DFT results

| crystal | space group | functional | result |
|---|---|---|---|
| AgSc2 | Pnma, No. 62 | r²SCAN | states at the Fermi level per eV per atom of its element (Sc 3d) 0.83; states at the Fermi level per eV per atom of its element (Ag 4d) 0.047 |
| Pd3IrLa2Si4 | P-4m2, No. 115 | r²SCAN | states at the Fermi level per eV per atom of its element (La 5d) 0.70; states at the Fermi level per eV per atom of its element (La 4f) 0.076; states at the Fermi level per eV per atom of its element (Ir 5d) 0.88; states at the Fermi level per eV per atom of its element (Pd 4d) 0.25; states at the Fermi level per eV per atom of its element (Si 3p) 0.36 |